First-principles data

HSE run on NaSrP3O9 (P-1) finished: calculated VBM–CBM gap = 7.55 eV
HSE run on NiCr₄V₅(110) surface (P4/mmm, no. 123), 6.1 Å thick layer finished: calculated VBM–CBM gap = 0.00 eV
r²SCAN+rVV10 run on BiCoLa₃ (Pnma, no. 62) finished: calculated VBM–CBM gap = 0.00 eV
HSE run on Fe₂NiSe₄ (Cm, no. 8) finished: calculated VBM–CBM gap = 0.21 eV
HSE run on FeNi3Ge (C2/c) finished: calculated VBM–CBM gap = 0.00 eV
WC run on Al₃Ru₂Nb (P4/mmm, no. 123), under +3.38% shear between [001] and [100] finished: calculated VBM–CBM gap = 0.00 eV
DSH+SOC run on LuAcS₃ (Cmcm, no. 63) finished: calculated VBM–CBM gap = 2.16 eV
HSE run on SrSn2Bi2 (P21/m) finished: calculated VBM–CBM gap = 0.00 eV